First-principles data

Pb3SnHgS5 in R3m by DFT-PBEsol -> CBM effective mass 0.17 mₑ